Computed values

When Cl8 Fe2 Li1 Tl1 (C2/m, no. 12) is calculated with r2SCAN+U+rVV10, the E(VB) − E(VB−1) in the spin channel of the valence-band maximum is 0.01 eV.